DFT results

tetragonal YTiAsO (space group P4/nmm); r²SCAN (remark: metallic, and in good metals electrons carry most of the heat); bulk-to-shear modulus ratio 2.00; longitudinal sound velocity 5.38 km/s; shear sound velocity 2.95 km/s; vm 3.29 km/s; Debye characteristic temperature 377 K; minimum lattice contribution to the thermal conductivity 0.93 W/m-K
rhombohedral AlZn3 (space group R-3m), (0001) biaxial strain, ε = +3%; r²SCAN; lowest optical-branch frequency at the BZ center (negative for an imaginary mode) 84.32 1/cm
monoclinic MgInSn (space group P2/m); r²SCAN; imaginary part of the interband dielectric function at 0.5 eV 139; imaginary part of the interband dielectric function at 0.75 eV 81; imaginary part of the interband dielectric function at 1 eV 61; imaginary part of the interband dielectric function at 1.25 eV 36; imaginary part of the interband dielectric function at 1.5 eV 28; imaginary part of the interband dielectric function at 2 eV 13
monoclinic Cu2CdGeSe3S (space group Cm), at T = 300 K; r²SCAN; a-axis lattice thermal conductivity 4.5 W/m-K; lattice thermal conductivity along the b axis 3.9 W/m-K; c-axis phonon thermal conductivity kph 4.1 W/m-K
trigonal Ni2Se3 (space group P-31c); r²SCAN; Ni-3d N(EF) per eV per Ni atom 0.41; Se-4p N(EF) per eV per Se atom 0.41
monoclinic SnGeI4 (space group P2/m); r2SCAN+rVV10 shifted to the HSE06 gap; static index of refraction (electronic only) 2.71; high-frequency dielectric constant ε∞ 7.35; refractive index at 589 nm 3.03; zero-frequency electronic birefringence Δn(0) 0.111; birefringence value (Δn) at λ = 589 nm 0.181; direct absorption edge (α = 1 μm⁻¹) 2.63 eV
La3Sc5O12 (space group Ia-3d); Boltzmann equation in r2SCAN; fraction of the phonon thermal conductivity carried by interband tunneling at 300 K (r2SCAN BTE) 23.15 %; highest-to-lowest directional ratio of lattice thermal conductivity κl at 300 K obtained by solving the BTE with r2SCAN force constants 1.00; lowest directional κL at 300 K (r2SCAN) 3.80 W/m-K; average relative linewidth ⟨Γ/ω⟩ at 300 K from the r2SCAN phonon Boltzmann equation 2.40 %; average κL at 300 K (BTE, r2SCAN) 3.78 W/m-K
monoclinic Rb2DyYTe4 (space group P2/m); r2SCAN+rVV10; Vzz at the Y nucleus 0.193 ×10²¹ V/m²; EFG asymmetry parameter η at the Y site 0.11
monoclinic Cs2SnTe2Se (space group C2/m); r2SCAN+rVV10; bulk modulus B0 11 GPa
orthorhombic CoPt6Ni5 (space group Cmmm); GGA-PBEsol (remark: without LO-TO splitting); top zone-centre optical mode 250 1/cm
monoclinic CoTeBr (space group P2_1/m), same cell size and shape as CoTeI; HSE; calculated direct band gap 1.567 eV
ScAl3(110) (Pm-3m)/Ca2SiO4(100) (Pnma) interface; r2SCAN+rVV10 (remark: this method failed a lab check: work of separation); work of separation W_sep 1.10 J m⁻²